Simulation summary

- film of hexagonal Ru(10$\bar{1}$0) on cubic SrTiO$_3$(100): r2SCAN+rVV10 shortest distance across 2.05 Å, interface dipole 0.332 eV